Crystal & Space group & Theory & Conventional cell volume (24 atoms) [Å³] \\
\hline
TiSi3O8 & C2/m & rigid-ion Morse (force field) & 212.4 \\